DFT results

Crystal	Space group	Functional	Volume of the conventional unit cell (hexagonal axes) [Å³]	Number of atoms in the cell	Volume per atom [Å³]
Mg4Pt3	R-3m	r2SCAN	365.2	21	17.39